DFT results

Compound	Symmetry	Theory	Result
ZrScCl6	Pmma	r²SCAN+rVV10	volume of the conventional unit cell (Z = 2) 419.5 Å³; volume per atom 26.22 Å³
GaAl6As6P	R3m	DFT (PBE)	unit cell volume (hexagonal axes, 42 atoms) 972.9 Å³